Task: estimate the HSE06+D3(BJ) result for VSe2 (P6_3mc).
Answer: volume of the conventional unit cell (Z = 2) 115.6 Å³

Task: estimate the OFR2 result for RhKSe2 (P-3m1).
Answer: cell volume (Z = 1) 90.31 Å³ and volume per atom 22.58 Å³

Q: What does PET-OMAD-S (machine-learned potential) give for PdSi (Pmmn)?
A: The unit cell volume is 55.70 Å³, the number of formula units Z is 2 and the volume per atom is 13.93 Å³.

Task: estimate the DFT-PBE result for GeHgTe2 (R-3m).
Answer: cell volume (hexagonal axes, Z = 3) 335.2 Å³

Task: estimate the DFT-r2SCAN result for PrAsTe (Pnma).
Answer: conventional cell volume 336.0 Å³, number of atoms in the cell 12 and volume per atom 28.00 Å³

Task: estimate the DFT-PBEsol result for BiSnInAg3 (R3).
Answer: unit cell volume (hexagonal axes, Z = 3) 391.4 Å³

Q: What does PET-OMAD-S (machine-learned potential) give for PtAg3 (Pm-3m)?
A: The cell volume V is 64.26 Å³ and the number of formula units Z is 1.

Q: What does DFT-r2SCAN give for GaAl3Fe6Re6 (Fmm2)?
A: The volume of the conventional unit cell is 862.3 Å³, the number of formula units Z is 4 and the volume per atom is 13.47 Å³.

Task: estimate the r2SCAN+rVV10 result for Bi4Ni (P4/nbm).
Answer: unit cell volume 267.7 Å³, number of atoms in the cell 10 and volume per atom 26.77 Å³

Task: estimate the DFT-r2SCAN result for VRuYO6 (P2_1/c).
Answer: unit cell volume 402.1 Å³ and number of formula units Z 4

Q: What does DFT-PBEsol give for Cd4SnTe5 (R-3m)?
A: The unit cell volume (hexagonal axes, Z = 3) is 831.5 Å³.

Q: What does EAM (force field) give for AgAu (Pmmn)?
A: The unit-cell volume is 67.30 Å³ and the number of formula units Z is 2.